LDA predicts that Sc6BiSbPS3 (C2) has a cell volume (Z = 2) of 461.7 Å³.
r2SCAN predicts that Ga8N5P3 (P3m1, no. 156) has a volume of the unit cell (16 atoms) of 230.0 Å³ and a volume per atom of 14.38 Å³.
PET-OMat-S (machine-learned potential) predicts that zirconium(IV) nitride (Zr3N4) (I-43d, no. 220) has a unit-cell volume of 447.5 Å³, a number of atoms in the cell of 28 and a volume per atom of 15.98 Å³.
r2SCAN gives Li3Mn2O4 (P-42c, no. 112) a unit cell volume (Z = 2) of 187.2 Å³.
r2SCAN+rVV10 predicts that InAlCl6 (C2, no. 5) has a cell volume of 385.7 Å³ and a number of formula units Z of 2.
PBE gives ScGeSbTe4 (Cccm, no. 66) a volume of the unit cell (Z = 4) of 870.6 Å³.
r2SCAN+rVV10 gives KPbPu2Cl8 (Pmmm, no. 47) a volume of the conventional unit cell (Z = 1) of 328.9 Å³.
r2SCAN+rVV10 predicts that ordered PbTe0.5S0.5 (Pmmm, no. 47) has a conventional cell volume (12 atoms) of 362.7 Å³.
r2SCAN+rVV10 predicts that TeSe (P1) has a cell volume V (Z = 3) of 181.7 Å³.
PBE gives cubic perovskite BTO a unit-cell volume of 64.98 Å³ and a number of formula units Z of 1.
r2SCAN gives Na5SnSb (R3m, no. 160) a unit cell volume (hexagonal axes) of 559.9 Å³ and a number of atoms in the cell of 21.
rSCAN gives MgZr3N4 (Pm-3m, no. 221) a unit cell volume (Z = 1) of 93.11 Å³ and a volume per atom of 11.64 Å³.
PBE gives Sr4TeO3 (Pm-3m, no. 221) a volume of the conventional unit cell of 194.9 Å³ and a number of atoms in the cell of 8.
SCAN+rVV10 predicts that MgTiIrIn (F-43m) has a conventional cell volume (Z = 4) of 257.6 Å³.
PBE gives VCo2Ni13Ga4 (P4/mmm, no. 123) a unit cell volume (20 atoms) of 227.4 Å³ and a volume per atom of 11.37 Å³.
rVV10 gives ScSbSeTe2 (C2/m, no. 12) a conventional cell volume of 617.9 Å³, a number of atoms in the cell of 20 and a volume per atom of 30.89 Å³.
PBEsol gives ordered Mg0.5Zn0.5Se (R3m, no. 160) a cell volume V (hexagonal axes, 12 atoms) of 290.6 Å³.
EAM (force field) predicts that iron palladium (FePd) (R-3m, no. 166) has a conventional cell volume (hexagonal axes, 6 atoms) of 79.69 Å³.
WC gives PdAg2ZnAl4 (Amm2) a unit-cell volume of 250.8 Å³ and a number of formula units Z of 2.
PBEsol gives CaPt3Ga2 (P6/mmm, no. 191) a conventional cell volume of 105.2 Å³ and a number of formula units Z of 1.
PBEsol gives Pd2AgB (R3m) a cell volume V (hexagonal axes) of 163.4 Å³ and a number of atoms in the cell of 12.
r2SCAN predicts that rock-salt LuSe (Fm-3m) has a unit cell volume (Z = 4) of 175.0 Å³ and a volume per atom of 21.87 Å³.
PET-OMAD-S (machine-learned potential) gives BaSr2Ge3O9 (P4/mmm, no. 123) a volume of the conventional unit cell (15 atoms) of 169.9 Å³.
r2SCAN gives MgMnZn (P4/nmm, no. 129) a cell volume V (Z = 2) of 88.09 Å³.
r2SCAN predicts that NiCu4Ga (C2/m, no. 12) has a cell volume V (12 atoms) of 139.8 Å³ and a volume per atom of 11.65 Å³.
r2SCAN predicts that TiH3 (Pm-3n) has a unit cell volume of 45.52 Å³ and a number of atoms in the cell of 8.
r2SCAN gives U2AsN2 (P-3m1, no. 164) a volume of the unit cell of 86.89 Å³ and a number of formula units Z of 1.
PBE gives NaV2H7 (Cmcm) a unit-cell volume of 274.8 Å³, a number of formula units Z of 4 and a volume per atom of 6.870 Å³.
PET-OMAD-S (machine-learned potential) predicts that NaPt4Sb2 (R-3m) has a unit-cell volume (hexagonal axes) of 409.3 Å³ and a number of atoms in the cell of 21.
PET-MAD-S 1.6+D3(BJ) (machine-learned potential) gives KAgO2 (Cmcm) (remark: doubtful: it relaxed to a cell whose proportions differ from the given one's by over 8%) a conventional cell volume (Z = 4) of 283.9 Å³.
PBEsol gives Hf3TaC2N2 (Cmmm, no. 65) a conventional cell volume (16 atoms) of 184.1 Å³.
r2SCAN predicts that CdAsP (I2_12_12_1, no. 24) has a volume of the unit cell (12 atoms) of 286.5 Å³ and a volume per atom of 23.88 Å³.